We ran vdW-DF3-opt1 on K3NaC4N4 [No. 42] and found that its conventional cell volume (48 atoms) is 950.3 Å³ and its volume per atom is 19.80 Å³.